DFT results

ordered NiSn₀.₂₅Si₀.₇₅ (Cmm2) by PBEsol → density 7.210 g/cm³, mean distance to the nearest neighbour 2.357 Å, lattice constant a 6.168 Å, lattice constant b 6.726 Å, lattice constant c 4.860 Å, mean distance from the Sn site to its 10 nearest neighbours 2.592 Å
HfRu5Al4 (P4/mmm) by r2SCAN (remark: metallic, and in good metals electrons carry most of the heat) → bulk over shear modulus 2.02, longitudinal sound speed 6.19 km/s, transverse sound speed 3.38 km/s, mean sound speed 3.77 km/s, Debye temperature 465 K, minimum lattice thermal conductivity 1.2 W/(m K)
Ba3(BO3)(PO4) (P63mc) by r2SCAN → bulk modulus 69 GPa
C22H32Na2O16 (P-1) by r2SCAN+rVV10 → energy above hull 117 meV/atom, cohesive energy 4.71 eV/atom, density 1.52 g/cm³
Ga₂CaSe₄ (Fddd), interstitial Ga (Gaᵢ) by HSE06 → transition level above valence band (+3/+1) 0.42 eV, transition level below conduction band (+3/+1) 2.61 eV
Ce₂Te₄O₁₁ (C2/c) by HSE06 → sizes of the largest moments within atomic spheres (Ce) 0.94 μB
SrBi2ScO6 (R3) by r2SCAN → volume 15.2 Å³/atom
C₁₁H₁₃BrO (P2₁) by r2SCAN+rVV10 → mean Bader charge (C) 0.02 e, mean Bader charge (H) 0.09 e, mean Bader charge (O) -1.19 e, mean Bader charge (Br) -0.11 e
TiSnS₂Se₂ (P3m1) by r2SCAN+rVV10 → lowest optical phonon at the zone centre (negative if imaginary) 15.72 cm⁻¹
Au₂Ni₁₅La₂ (R-3m) by r2SCAN → resistivity times mean free path along worst axis 16.5 ×10⁻¹⁶ Ω m², spin polarisation of current 50 %
TiK₂F₆ (P6₃mc) by r2SCAN → elastic constant (C11) 48.7 GPa, elastic constant (C12) 18.3 GPa, elastic constant (C13) 18.0 GPa, elastic constant (C33) 42.6 GPa, elastic constant (C44) 13.9 GPa
BaSrTi2N4 (P4mm) by HSE06 + SOC → undoped carriers of each sign (900 K) 1.9e+15 per cm³